- RhCoPtAl3 in P4mm: PET-OMat-S (machine-learned potential) unit-cell volume (6 atoms) 80.06 Å³, volume per atom 13.34 Å³
- PbBiO2F in Pmn2_1: r2SCAN meta-GGA unit-cell volume (Z = 2) 175.7 Å³
- Au in P-3m1: r²SCAN+rVV10 unit-cell volume (21 atoms) 391.0 Å³, volume per atom 18.62 Å³
- beta-BiTaO4: r2SCAN meta-GGA unit-cell volume 326.9 Å³, number of formula units Z 4
- PbSn4Se5 in I4/mmm: PET-OMat-S (machine-learned potential) unit-cell volume (20 atoms) 565.4 Å³
- LaZnON in R3m: HSE06 hybrid DFT unit-cell volume (hexagonal axes) 228.1 Å³, number of atoms in the cell 12
- Ta2NbSi6 in C222: CHGNet 0.3.0 (machine-learned potential) unit-cell volume (18 atoms) 264.9 Å³, volume per atom 14.71 Å³
- SnTe in Pnma: vdW-DF3-opt2 unit-cell volume (8 atoms) 254.2 Å³
- Au2CdSiTe4 in I-42m: HSE06 hybrid DFT unit-cell volume 491.9 Å³, number of formula units Z 2
- Sr2ZrPt4Sn3 in P-4m2: r2SCAN meta-GGA unit-cell volume 231.9 Å³, number of atoms in the cell 10, volume per atom 23.19 Å³
- Tl8W3O13 in P2: r2SCAN meta-GGA unit-cell volume (Z = 1) 469.4 Å³
- SeO2 in Pna2_1: vdW-DF-cx unit-cell volume 187.1 Å³, number of formula units Z 4